First-principles data

Within DFT-r2SCAN, trigonal Ag2NiSn (P3m1) is found to have a unit cell volume of 70.15 Å³, a number of formula units Z of 1 and a volume per atom of 17.54 Å³.